Computed values

ScAu₂ (#139)
functional: PBEsol
volume per atom: 18 A^3/atom